First-principles data

compound	symmetry	case	functional	remark	result
tetragonal PtIn2 (101)	No. 140	10.6 Å film	DFT-PBEsol	doubtful	density of states within about 0.2 eV of the Fermi energy 0.456 states/eV per atom
monoclinic MgHgO2 (001)	No. 15	O termination above MgHg	DFT (r2SCAN)	-	surface formation energy 0.43 J/m2
orthorhombic TaNiAl	No. 38	-	DFT (r2SCAN)	-	avg. Bader vol. (Ta) 16.5 Å³; avg. Bader vol. (Ni) 16.4 Å³; avg. Bader vol. (Al) 8.8 Å³
tetragonal Fe2CoPt	No. 119	V_Fe⁰ (site 2 of 2), 36-atom cell	r2SCAN+rVV10	-	density of states within about 0.4 eV of the Fermi energy 0.704 states/eV per atom; degree of spin polarisation around EF -62.38 %; net μ_spin per cell 71.87 μB; maximum site-projected spin moment 3.170 μB
orthorhombic TiPdIn	No. 63	-	DFT (r2SCAN)	-	elastic stiffness constant C11 175 GPa; elastic stiffness constant C12 117 GPa; elastic stiffness constant C13 74.0 GPa; elastic stiffness constant C22 163 GPa; elastic stiffness constant C23 117 GPa; elastic stiffness constant C33 179 GPa
triclinic Cu3MgV4O14	No. 1	-	r2SCAN+U	without scattering by spins	lattice thermal conductivity along the a axis at 300 K from the Boltzmann transport equation with r2SCAN+U 1.43 W/mK; b-axis lattice thermal conductivity κl at T = 300 K from Boltzmann transport theory at the r²SCAN+U level 1.50 W/mK; phonon thermal conductivity in the c direction at 300 K from the BTE with r2SCAN+U force constants 1.81 W/mK; largest eigenvalue of κ_lat (r2SCAN+U, phonon BTE, T = 300 K) 1.86 W/mK; average κL at 300 K without isotope scattering (r2SCAN+U, phonon BTE) 1.52 W/mK
monoclinic AsTeSe4	No. 12	-	Eliashberg theory (on r2SCAN's linear response, with PBEsol's spin-orbit correction)	-	r2SCAN electronic specific heat coefficient γ, including any spin-orbit correction 11.15 mJ/(mol K²); r2SCAN superconducting critical temperature from the anisotropic Eliashberg equations with any spin–orbit coupling (SOC) correction applied 1.8 K; EPC constant λ 0.59; isotropic Eliashberg Tc 1.3 K; r2SCAN London penetration depth λL in the clean limit, including any SOC correction 84 nm; intrinsic coherence length ξ0 (r²SCAN, SOC-corrected where applicable) 272 nm
In4AlSb5	I-4m2	-	DFT (r2SCAN)	-	average volume per atom 34.0 Å³ per atom
monoclinic Pb2Te3	No. 15	holes	r2SCAN+SOC	The undoped crystal's own electrons and holes change the coefficient by 10 μV/K or more up to 10¹⁸ per cm³ at 300 K, up to 10¹⁹ at 600 K and up to 10²⁰ at 900 K, and the second set's often at heavier doping and lower temperature too. Those values hang on the gap, and on giving electrons and holes the same relaxation time. r2SCAN usually makes a gap too narrow. HSE06 gives these bands a gap of 0.42 eV	absolute Seebeck coefficient S(T = 900 K) at doping level N = 1e+18 cm⁻³ 12 μV/K; absolute Seebeck coefficient S(T = 900 K) at doping level N = 1e+19 cm⁻³ 59 μV/K; absolute Seebeck coefficient S(T = 900 K) at doping level N = 1e+20 cm⁻³ 225 μV/K; absolute Seebeck coefficient S(T = 900 K) at doping level N = 1e+21 cm⁻³ 102 μV/K
orthorhombic KEu2Cd2Sb3	No. 62	-	r2SCAN+rVV10	-	occupied Cd 4d band centre relative to EF -9.70 eV; Sb 5s orbital occupancy per atom 1.6; occupied Sb 5s band centre relative to EF -9.59 eV; Sb 5p orbital occupancy per atom 4.2; occupied Sb 5p band centre relative to EF -2.57 eV
A-site-ordered perovskite PrCu3Ru4O12	-	99Ru Mössbauer spectrum	DFT (r2SCAN)	-	chemical isomer shift of Ru relative to ruthenium metal -0.36 mm/s; electric quadrupole interaction parameter eQV_zz for ruthenium 0.28 mm/s; principal component of the electric field gradient at the ruthenium site 3.63 ×10²¹ V/m²; EFG asymmetry parameter η at the Ru site 0.99
Sb57Se43 glass	-	-	r2SCAN+rVV10	a learned potential made the glass; its conductivities tend to be high	Cahill-Pohl minimum thermal conductivity at 300 K 0.28 W/mK; high-temperature limit of the Cahill-Pohl minimum thermal conductivity 0.29 W/mK; longitudinal acoustic velocity 2.42 km s⁻¹; transverse sound velocity 1.30 km s⁻¹